Computed values

## CaV1.25Al0.75O4 (space group Pnma), random solid solution
r2SCAN+U results
mean V–O NN distance: 2.03 Å
mean Al–O NN distance: 1.95 Å

## CaLu0.75Al1.25O4 (space group Pnma), random solid solution
r2SCAN meta-GGA results
mean Lu–O NN distance: 2.19 Å
mean Al–O NN distance: 1.98 Å